DFT results

compound & symmetry & theory & formation energy from the elements [eV per atom] & expt. \\
\hline
CaH$_{2}$ & #225 & r2SCAN+rVV10 & -0.66 & CaH2 (orthorhombic, Pnma): formation enthalpy = -181.5 kJ/mol, or -0.627 eV/atom \\